Task: estimate the r2SCAN meta-GGA result for NiLa6Ge2S14 (P3).
Answer: energy above hull (E_hull) 0.0 meV atom⁻¹, E_coh 5.21 eV per atom and volumetric mass density 4.56 g/cm3
As measured, NiLa6Ge2S14 (hexagonal, P63) has a density of 4.626 g/cm³ (X-ray).

Task: estimate the r2SCAN+rVV10 result for Na8Sb2Se (Immm).
Answer: energy above hull (E_hull) 29 meV atom⁻¹, E_coh 2.30 eV per atom, volumetric mass density 2.91 g/cm3 and formation energy E_f calculated with spin–orbit coupling (SOC) -0.720 eV per atom

Q: What does r2SCAN meta-GGA give for ZrCuBiS4 (Imma)?
A: The energy above hull (E_hull) is 17 meV atom⁻¹, the E_coh is 4.35 eV per atom, the volumetric mass density is 5.23 g/cm3 and the formation energy E_f calculated with spin–orbit coupling (SOC) is -0.916 eV per atom.

Q: What does r2SCAN+U+rVV10 give for CuTl2CsBr5 (I422)?
A: The energy above hull (E_hull) is 22 meV atom⁻¹, the volumetric mass density is 5.79 g/cm3 and the formation energy E_f calculated with spin–orbit coupling (SOC) is -0.997 eV per atom.

Task: estimate the r2SCAN+U+rVV10 result for MnPbSr2Br8 (P2/m).
Answer: energy above hull (E_hull) 64 meV atom⁻¹, volumetric mass density 4.40 g/cm3 and formation energy E_f calculated with spin–orbit coupling (SOC) -1.700 eV per atom

Q: What does r2SCAN+U give for brackebuschite (Pb2MnV2O9H)?
A: The energy above hull (E_hull) is 0.0 meV atom⁻¹, the volumetric mass density is 6.12 g/cm3 and the formation energy E_f calculated with spin–orbit coupling (SOC) is -1.953 eV per atom.

Q: What does r2SCAN+rVV10 give for NaRb2BAs2 (C2/m)?
A: The energy above hull (E_hull) is 18 meV atom⁻¹, the E_coh is 3.01 eV per atom and the volumetric mass density is 3.19 g/cm3.

Task: estimate the r2SCAN+U result for Cu4O9As2 (P-1).
Answer: energy above hull (E_hull) 10 meV atom⁻¹ and volumetric mass density 5.02 g/cm3